Calculated properties

Calculations on Al4Sb3Se [Pmm2] with DFT-HSE06 yield a frequency of the lowest Γ-point optical mode (negative values denote imaginary frequencies) of -41.37 cm⁻¹.

With DFT-PBEsol, we obtain for CdHg2S2Se [Cmc2_1, no. 36] a frequency of the lowest Γ-point optical mode (negative values denote imaginary frequencies) of 25.23 cm⁻¹.

With r²SCAN with HSE06 band edges, we obtain for V_O in TiNb2O7 [Cm, no. 8] (lattice site 2a (0.54 0 0.55), growth environment most favourable for its incorporation) (remark: further charges may be stable; By its imaginary polar vibration the perfect crystal would distort at 0 K, and these numbers are for the undistorted form) a defect formation energy at the valence band maximum (q = +2) of -5.49 eV and a defect formation energy at the valence band maximum (q = +1) of -1.99 eV.

With SevenNet-l3i5 (machine-learned potential), we obtain for Cs4KCuO2Se [P4/mmm, no. 123] a frequency of the lowest Γ-point optical mode (negative values denote imaginary frequencies) of -31.86 cm⁻¹.

With r²SCAN with HSE06 band edges, we obtain for C vacancy in ZnC2O4 [P21/c] (in the growth that favours it most) a defect formation energy at the valence band maximum (q = +1) of 2.01 eV, a defect formation energy at the valence band maximum (q = 0) of 3.27 eV, a defect formation energy at the valence band maximum (q = -1) of 6.09 eV and a defect formation energy at the valence band maximum (q = -2) of 9.22 eV.

Calculations on TiSiO4 [Cmmm, no. 65] ([010], [001] shear strain component = +4.5%) with DD-RSH-CAM yield a computed minimum direct band gap of 3.680 eV.

With r²SCAN+rVV10 with HSE06 band edges, we obtain for F-43m InP (100) covered by Pmmm KAuO2 (010) a valence band step from the substrate to the film of -1.87 eV and a conduction band step from the substrate to the film of -0.36 eV.

With r²SCAN+rVV10 with HSE06 band edges, we obtain for ordered CdTe0.75Se0.25 [R3m, no. 160] a p-type pinning energy E_pin(p) − E_VBM of -0.28 eV and a depth of the n-type pinning level below EC of -0.59 eV.